N-type conduction in orthorhombic potassium calcium fluoride (Pnma) was studied in HSE06 + SOC, where its highest power factor over relaxation time (300 K) equals 3.1 ×10¹⁰ W/(m K² s), its highest power factor over relaxation time (600 K) equals 8.8 ×10¹⁰ W/(m K² s) and its highest power factor over relaxation time (900 K) equals 16 ×10¹⁰ W/(m K² s).
Within HSE12s, HfZrSnSe6 (P312) is found to have a calculated smallest direct gap of 0.951 eV.
Ga in dilute solid solution in Mn2Ge (P6_3/mmc) was studied in r2SCAN meta-GGA (remark: it replaces Ge; with a chemical potential of -0.36 eV for the replaced atom), where its heat of solution from its element equals -0.59 eV.
C10H8Br2Cl2N2Pd (P-1) (at 0.5 GPa) was studied in HSE06+D3(BJ), where its calculated band gap equals 4.1 eV.
Ag14PdMg (Amm2) was studied in r2SCAN meta-GGA, where its plasma frequency equals 6.55 eV, its rms Fermi velocity equals 10.5 ×10⁵ m/s, its resistivity times mean free path equals 13.2 ×10⁻¹⁶ Ω m², its lowest plasma frequency equals 5.85 eV, its highest plasma frequency equals 6.90 eV and its resistivity times mean free path along best axis equals 12.4 ×10⁻¹⁶ Ω m².
Within r2SCAN meta-GGA, an a-Mg0.7Sc0.3O1.15 gate dielectric on WSe2 monolayer (remark: a learned potential made the glass; this method failed its lab check) is found to have an insulator density of 3.198 g/cm³ and an insulator's optical permittivity of 3.325.
MnTeCl6 (C2/m) was studied in r²SCAN+U+rVV10, where its electron effective mass equals 1.10 m_e.
Positive charge carriers (holes) in Ti2La2O5Se2 (C2/m) was studied in HSE06 + SOC, where its highest power factor over relaxation time (300 K) equals 4.5 ×10¹⁰ W/(m K² s), its highest power factor over relaxation time (600 K) equals 8.0 ×10¹⁰ W/(m K² s) and its highest power factor over relaxation time (900 K) equals 14 ×10¹⁰ W/(m K² s).
CdHgZn2Te4 (P-42m) was studied in MACE-MPA-0+D3(BJ) (machine-learned potential), where its bulk modulus equals 46 GPa.
ScNdSi (I4/mmm) was studied in MACE-MPA-0 (machine-learned potential), where its volume equals 24 Å³/atom.
Cu5Au6Si (Immm) was studied in r2SCAN meta-GGA, where its states at Fermi level with spin-orbit coupling equals 0.30 per eV per atom.
Within r2SCAN meta-GGA, NaClF6 (R-3) is found to have a calculated smallest direct gap of 3.234 eV.